Computed values

1. La3Ge2 (P4/mbm, No. 127): r2SCAN meta-GGA net moment per formula unit 0.8 μB
2. AgTlS (Cmme, No. 67): optB86b-vdW net moment per formula unit 0.00 μB
3. Ga6Fe6Sc (Immm, No. 71): r2SCAN meta-GGA net moment per formula unit 12.96 μB
4. NiCo2Rh (P3m1, No. 156): LDA (VWN) (remark: another spin order may be lower) net moment per formula unit 4.49 μB
5. Zn26PbS27 (F-43m, No. 216): r2SCANh net moment per formula unit 0.00 μB
6. Ca2Cs7H11 (C2/m, No. 12): r2SCAN+rVV10 net moment per formula unit 0.00 μB
7. P4S5 (tetraphosphorus pentasulfide) (P1, No. 1): r2SCAN+D4 net moment per formula unit 0.00 μB
8. rhombohedral AlBiO3: r2SCANh net moment per formula unit 0.00 μB